We ran PET-OMAD-S+D3(BJ) (machine-learned potential) on GeSnS3Se (#156) and found that its cell volume is 120.8 Å³, its number of formula units Z is 1 and its volume per atom is 20.13 Å³.
We ran r²SCAN on CaScSeS (#160) and found that its cell volume (hexagonal axes) is 256.0 Å³ and its number of atoms in the cell is 12.
When CuVMoS4 (#14) is calculated with r²SCAN, the cell volume (Z = 4) is 464.8 Å³.
We ran PET-OMAD-S (machine-learned potential) on Al4PAsSb2 (#160) and found that its cell volume (hexagonal axes, 24 atoms) is 604.3 Å³.